DFT results

crystal  space group  case  theory  remark  result  measured
AgCl(100) (Fm$\bar{3}$m)/TeO$_2$(100) (P4$_1$2$_1$2) interface  -  -  r²SCAN+rVV10  -  work of separation 0.533 J/m2; shortest interatomic distance across the interface 2.21 Å; interface dipole 0.859 eV  -
LaAcCuO4  I4mm  -  r2SCAN meta-GGA  -  critical temperature for antiferromagnetic order 244 K; T$_{MF}$ 454 K; asymptotic Curie temperature -214 K; magnon bandwidth 485 meV; speed of the fastest magnons 160 km/s  -
ordered Mg$_{0.5}$Hg$_{0.5}$Te  C2/m  -  DFT (PBEsol)  -  min. optical phonon freq. at Γ (imag. as negative) -34.32 cm-1  -
La$_4$Ir$_2$In$_5$  P2/m  -  r2SCAN meta-GGA  metallic, and in good metals electrons carry most of the heat  K/μ 2.40; longitudinal speed of sound 3.39 km/s; shear sound velocity 1.75 km/s; mean sound velocity v$_m$ 1.96 km/s; Debye temperature θ$_D$ 194 K; minimum lattice thermal conductivity κ$_{min}$ 0.42 W m-1 K-1  -
Y$_3$PtAl$_3$Sn$_2$  P$\bar{6}$2m  cell parameters taken from Y$_3$CoAl$_3$Sn$_2$  DFT (PBEsol)  -  bulk resistivity at room temperature 54.5 micro-ohm cm  -
SrBi$_2$Al$_2$O$_7$  R32  -  r2SCAN meta-GGA  -  electron DOS effective mass 3.5 m0; effective density of states for electrons at T = 300 K 1.6e+20 cm^-3; E$_{CB2}$ − E$_{CB1}$ 1.14 eV; effective mass of a hole (m*$_h$) 13 m0; effective hole mass for density of states calculations 21 m0; N$_v$ at 300 K 2.4e+21 cm^-3  -
Sc$_2$In$_3$PuTe$_6$  C2/m  -  r²SCAN+rVV10  -  atomic volume 31.6 A^3/atom  -
Hf3Ge2  P4/mbm  -  r2SCAN meta-GGA  -  bulk modulus B$_0$ 143 GPa  -
cubic cadmium(II) fluoride  -  -  optB86b-vdW  -  bulk modulus B$_0$ 105 GPa  bulk modulus = 105.4 GPa (adiabatic)
AgSbF6  R-3  -  r2SCAN meta-GGA  -  calculated E$_g$^dir (with SOC) 2.24 eV  -
Ca$_2$MgSn$_8$  P4/mmm  -  r2SCAN meta-GGA  -  bandwidth of hyperbolic dispersion 0.00 eV; ⟨ε$_2$^inter⟩ (800–2500 nm) 63  -
La$_2$CuInSe$_4$  Cmcm  -  r²SCAN+rVV10  -  atomic volume 28.1 A^3/atom  -